Calculated properties

We ran PBEsol on BiSb in No. 160 and found that its lowest zone-center optical phonon frequency (negative if imaginary) is 80.31 cm⁻¹.
We ran r²SCAN on CaPdCu4 in No. 216 and found that its lowest zone-center optical phonon frequency (negative if imaginary) is 89.58 cm⁻¹.
When Mn2RhIn in No. 216 is calculated with HSE06 (remark: not the ground state), the lowest zone-center optical phonon frequency (negative if imaginary) is 131.6 cm⁻¹.
When CdTiTeO6 in P312 is calculated with PBEsol, the lowest zone-center optical phonon frequency (negative if imaginary) is 78.82 cm⁻¹, the mean clamped-ion dielectric constant is 5.003, the directionally averaged long-wavelength refractive index is 2.237 and the birefringence (ne − no) is -0.331.
When Zn6S3Se2Te in P3m1 (-0.75% biaxial strain in the (0001) plane) is calculated with Stillinger-Weber (force field), the lowest zone-center optical phonon frequency (negative if imaginary) is 38.38 cm⁻¹.
We ran PBEsol on Ag2CuAl in No. 47 and found that its lowest zone-center optical phonon frequency (negative if imaginary) is 80.19 cm⁻¹.
We ran GAM on LiInTe2 in No. 164 and found that its lowest zone-center optical phonon frequency (negative if imaginary) is 56.56 cm⁻¹.
We ran LDA on Ag2CdSnS4 in Pm (+4.5% uniaxial strain along [100]) and found that its lowest zone-center optical phonon frequency (negative if imaginary) is 24.96 cm⁻¹.
We ran PET-MAD-S 1.6 (machine-learned potential) on V3GaC in Cmcm and found that its lowest zone-center optical phonon frequency (negative if imaginary) is 121.0 cm⁻¹.
When Ba2BeN2 in No. 139 (-0.75% uniaxial strain along [100]) is calculated with PBEsol+D3(BJ), the lowest zone-center optical phonon frequency (negative if imaginary) is 58.58 cm⁻¹.
We ran r²SCAN on HfTaSi in No. 46 and found that its lowest zone-center optical phonon frequency (negative if imaginary) is 111.7 cm⁻¹.
When Mg2HfAl in No. 123 is calculated with HSEsol, the lowest zone-center optical phonon frequency (negative if imaginary) is 187.3 cm⁻¹.
When AlB2P3 in P3m1 (at 8 GPa) is calculated with PET-OMAD-S (machine-learned potential), the lowest zone-center optical phonon frequency (negative if imaginary) is 101.4 cm⁻¹.
We ran MACE-MPA-0 (machine-learned potential) on HfZr2C in Cmmm and found that its lowest zone-center optical phonon frequency (negative if imaginary) is 77.28 cm⁻¹.
We ran r²SCAN on 2H-ScCuO2 (-2% uniaxial strain along [1-100]) and found that its lowest zone-center optical phonon frequency (negative if imaginary) is 52.45 cm⁻¹, its mean clamped-ion dielectric constant is 5.533 and its directionally averaged long-wavelength refractive index is 2.352.
We ran HSE06 on NbVPt2 in No. 123 and found that its lowest zone-center optical phonon frequency (negative if imaginary) is 90.75 cm⁻¹.
When TaMnRh2 in No. 123 is calculated with MACE-MPA-0 (machine-learned potential), the lowest zone-center optical phonon frequency (negative if imaginary) is 105.3 cm⁻¹.
When CaAgRhH6 in No. 216 (+1.5% uniaxial strain along [001]) is calculated with PBEsol, the lowest zone-center optical phonon frequency (negative if imaginary) is -147.8 cm⁻¹, the mean clamped-ion dielectric constant is 5.932, the directionally averaged long-wavelength refractive index is 2.436 and the birefringence (ne − no) is 0.009.
When Mg3GaC in Pm-3m is calculated with WC, the lowest zone-center optical phonon frequency (negative if imaginary) is 132.4 cm⁻¹.
When Ti6O in No. 162 (+2.4% uniaxial strain along [0001]) is calculated with HSE06, the lowest zone-center optical phonon frequency (negative if imaginary) is 168.8 cm⁻¹.
When Pd2Cd5Cu in No. 65 is calculated with PBEsol, the lowest zone-center optical phonon frequency (negative if imaginary) is 10.34 cm⁻¹.
When CrB-type YSi in No. 63 (-1.6% uniaxial strain along [100]) is calculated with PET-OMat-S (machine-learned potential), the lowest zone-center optical phonon frequency (negative if imaginary) is 145.5 cm⁻¹.
When Cr5Ta in No. 191 is calculated with PBEsol, the lowest zone-center optical phonon frequency (negative if imaginary) is 86.32 cm⁻¹.
We ran LDA on Tl2SnTe in I-42d and found that its lowest zone-center optical phonon frequency (negative if imaginary) is 18.90 cm⁻¹.
When AgAlS2 in P3m1 (-1% biaxial strain in the (10-10) plane) is calculated with PET-OMAD-S (machine-learned potential), the lowest zone-center optical phonon frequency (negative if imaginary) is 52.87 cm⁻¹.
When Ag2CuPO4 in P1 is calculated with SevenNet-l3i5 (machine-learned potential), the lowest zone-center optical phonon frequency (negative if imaginary) is 52.48 cm⁻¹.
We ran r2SCAN+D3(BJ) on Cu2SnBr6 in No. 148 and found that its lowest zone-center optical phonon frequency (negative if imaginary) is 48.01 cm⁻¹.
When Ru3Al in No. 225 (on the lattice of Fe3Al) is calculated with MACE-MPA-0 (machine-learned potential), the lowest zone-center optical phonon frequency (negative if imaginary) is 229.9 cm⁻¹.
When InGa4P2As3 in R3m is calculated with r²SCAN, the lowest zone-center optical phonon frequency (negative if imaginary) is 43.62 cm⁻¹.
We ran r²SCAN on Pt3Ni2In in P4/mmm (on the lattice of Pt3Ni2Au) (remark: doubtful: the result may have an error that comes from the set-up or the analysis) and found that its lowest zone-center optical phonon frequency (negative if imaginary) is -55.21 cm⁻¹.
We ran PET-MAD-S 1.6 (machine-learned potential) on BaAuSn in P63/mmc (+1.5% biaxial strain in the (11-20) plane, other dimensions held) and found that its lowest zone-center optical phonon frequency (negative if imaginary) is 41.25 cm⁻¹.
When Ni2In3 in No. 164 (+1.6% uniaxial strain along [11-20]) is calculated with PBEsol, the lowest zone-center optical phonon frequency (negative if imaginary) is 107.9 cm⁻¹.